DFT results

Compound	Space group	Method	Remark	Result
BaPdWO6	P312	r²SCAN	signs depend on the cell's orientation	electro-optic coefficient r$_{22}$ 1.52 pm/V; electro-optic coefficient r$_{41}$ -0.78 pm/V
cadmium sulfide (CdS)	P6$_{3}$mc	r2SCAN and r2SCAN+rVV10	signs depend on the cell's orientation	electro-optic coefficient r$_{33}$ -3.28 pm/V; electro-optic coefficient r$_{13}$ 1.71 pm/V; electro-optic coefficient r$_{51}$ 1.67 pm/V